Calculated properties

crystal  space group  theory  magnetisation [T]  spin polarisation at Fermi level [%]
Ni3Cu  Pnma  r²SCAN  0.51  -68